Simulation summary

## SnGe3Pb6 (I-4m2)
DFT (r2SCAN) results
formation energy: 0.2 eV per atom

## CaY2O4 (Fd-3m)
hybrid DFT (HSE06) results
formation energy: -3.5 eV per atom

## Al5Be20Ni2Mn3 (C2)
DFT (PBEsol) results
formation energy: -0.2 eV per atom

## Ca15Ge9O32 (P1)
DFT (r2SCAN) results
formation energy: -2.7 eV per atom